Simulation summary

r²SCAN predicts that SrLa2Cu6 (space group P6/mmm) has a mass density of 6.54 g/cm3, an E_hull (compound itself excluded from the hull) of 28 meV per atom, a cohesive energy (E_coh) of 3.80 eV per atom and a N(E_F) of 0.61 per eV per atom. r²SCAN predicts that tetragonal BeZnGe2As4 (space group I-42m, No. 121) has a mass density of 5.120 g/cm3, an average nearest-neighbour interatomic distance of 2.321 angstrom, a unit cell dimension a of 5.537 angstrom, a c of 10.99 angstrom and an average of the 4 shortest interatomic distances from the Ge site of 2.453 angstrom. r²SCAN predicts that a-Co–P (76 at.% Co and 24 at.% P) (remark: a learned potential made the glass) has a ρ of 7.98 g/cm3. r²SCAN+U gives monoclinic KV(HPO4)(PO4) (space group Pc, No. 7) a mass density of 2.78 g/cm3 and an E_hull (compound itself excluded from the hull) of 69 meV per atom. r²SCAN predicts that trigonal Pb2Tm6MnS14 (space group P3, No. 143) has a mass density of 6.43 g/cm3 and an E_hull (compound itself excluded from the hull) of 159 meV per atom. r²SCAN gives tetragonal Ni2PtAl (space group I-4m2, No. 119) a mass density of 11.4 g/cm3. r²SCAN predicts that tetragonal La5N4 (space group I4/m, No. 87) has a mass density of 6.68 g/cm3, an E_hull (compound itself excluded from the hull) of 20 meV per atom, a cohesive energy (E_coh) of 5.67 eV per atom and a N(E_F) of 0.41 per eV per atom. r²SCAN+rVV10 predicts that melt-quenched amorphous ZnInWOx (Zn:In:W = 45:39:16) (remark: a learned potential made the glass) has a ρ of 6.557 g/cm3, a modulus of elasticity in tension of 86.256 GPa, an average cation coordination number of 5.021, an average bond length d_avg of 2.045 angstrom and a ΔE_f of -1.820 eV per atom.